Within DFT (PBEsol), SrSn5 [Immm] is found to have a formation enthalpy of -0.32 eV atom⁻¹.
Within DFT (r2SCAN), MnAlPa2O8 [No. 12] is found to have an abs(C_Q) for Al of 20.2 MHz and a highest ν_NQR(Al) of 6.05 MHz.